Simulation summary

r2SCAN+rVV10 predicts that SrMg₂Sb₂ (101̄1) on top of Ca₄P₂O (001) has a work of separation per unit area of 1.07 J m⁻², a shortest interfacial contact distance of 2.56 Å and an interfacial dipole shift of 0.659 eV.
r2SCAN+rVV10 gives Pnma Cr3C(001) on Fm-3m HoS(100) a work of separation per unit area of 2.48 J m⁻², a shortest interfacial contact distance of 2.27 Å and a Φ(Cr₃C) − Φ(HoS) of 2.02 eV.
r2SCAN+rVV10 gives KCl (100) on top of PbSe (100), fit 2 a work of separation per unit area of 0.255 J m⁻², a shortest interfacial contact distance of 3.21 Å and an interfacial dipole shift of -0.321 eV.
r2SCAN+rVV10 predicts that Fm-3m Ag(111) on P-3m1 AgScSe2(10-12), fit 3 (remark: this method failed a lab check: work of separation) has a work of separation per unit area of 1.10 J m⁻².
r2SCAN+rVV10 predicts that Ag₂O (100) on top of Sm₂O₂S (0001) has a work of separation per unit area of 1.02 J m⁻², a shortest interfacial contact distance of 2.19 Å and an interfacial dipole shift of 0.09 eV.
r2SCAN+rVV10 predicts that ilmenite-type CaSnO₃ (101̄4) on top of K₂HgO₂ (001), fit 2 has a work of separation per unit area of 0.395 J m⁻², a shortest interfacial contact distance of 2.31 Å and an interfacial dipole shift of 2.07 eV.
r2SCAN+rVV10 gives Pt (111)/Al₂O₃ (011̄2) (corundum structure) (remark: this method failed a lab check: a work of adhesion's change between two substrates) an interface separation energy of 1.58 J m⁻², a Wad (capped at 2γ_metal) of 1.58 J m⁻² and a Young contact angle θY of 104 deg. As measured, Pt on Al2O3 (α) has a work of adhesion of 2.16 J/m² ((0001) face, liquid metal, sessile drop).
r2SCAN+rVV10 gives Pt (111)/Sr-ended SrZrO₃ (101) (orthorhombic perovskite structure) (remark: this method failed a lab check: a work of adhesion's change between two substrates) an interface separation energy of 1.19 J m⁻², a Wad (capped at 2γ_metal) of 1.19 J m⁻² and a Young contact angle θY of 116 deg.
r2SCAN+rVV10 gives HoHg (110) on top of TiC (100) a work of separation per unit area of 2.35 J m⁻², a shortest interfacial contact distance of 2.34 Å and a Φ(HoHg) − Φ(TiC) of -0.813 eV.
r2SCAN+rVV10 gives Ir₃Si (001) on top of BiGaO₃ (001) (remark: this method failed a lab check: work of separation) a work of separation per unit area of 1.86 J m⁻².
r2SCAN+rVV10 predicts that Zn₂SnO₄ (010) [spinel (110)] on top of GaSb (110) has a work of separation per unit area of 1.56 J m⁻², a shortest interfacial contact distance of 1.86 Å and an interfacial dipole shift of -0.40 eV.
r2SCAN+rVV10 gives BaO (100) on top of Mg₂Ge (111), fit 2 a work of separation per unit area of 0.996 J m⁻², a shortest interfacial contact distance of 2.02 Å and an interfacial dipole shift of -2.35 eV.
r2SCAN+rVV10 predicts that Ti₆O (101̄0) on top of IrO₂ (101) has a work of separation per unit area of 6.55 J m⁻², a shortest interfacial contact distance of 1.89 Å and a Φ(Ti₆O) − Φ(IrO₂) of -2.12 eV.
r2SCAN+rVV10 predicts that TlCl (110) on top of BaSnO₃ (100) has a work of separation per unit area of 0.964 J m⁻², a shortest interfacial contact distance of 2.50 Å and an interfacial dipole shift of 0.199 eV.
r2SCAN+rVV10 gives Sn (100)/SnO₂ (101) (rutile structure) (remark: this method failed a lab check: a work of adhesion's change between two substrates) an interface separation energy of 1.28 J m⁻², a Wad (capped at 2γ_metal) of 1.19 J m⁻² and a Young contact angle θY of 0 deg.
r2SCAN+rVV10 gives PtSi (011) on top of InGaN₂ (110) [wurtzite (10-10)] (remark: this method failed a lab check: work of separation) a work of separation per unit area of 3.11 J m⁻².